{"compound": "AsIrRb", "space_group": "P4/nmm, #129", "method": "PBEsol with the coupling to phonons", "electronic specific heat coefficient γ [mJ/(mol K²)]": 5.60}
{"compound": "C2OTi3", "space_group": "P6_3/mmc, #194", "method": "PBEsol with the coupling to phonons", "electronic specific heat coefficient γ [mJ/(mol K²)]": 5.10}
{"compound": "AsBaCu", "space_group": "P6_3/mmc, #194", "method": "PBEsol with the coupling to phonons", "electronic specific heat coefficient γ [mJ/(mol K²)]": 0.91}
{"compound": "AgAuBa", "space_group": "P-6m2, #187", "method": "PBEsol with the coupling to phonons", "electronic specific heat coefficient γ [mJ/(mol K²)]": 2.68}